Computed values

At the the study of a defect (r²SCAN, along one configuration coordinate) level, substitutional Co on the Ni site in monoclinic Zn2Ni3O8 [C2/m] shows a room-temperature width of the acceptor's emission band of 0.18 eV.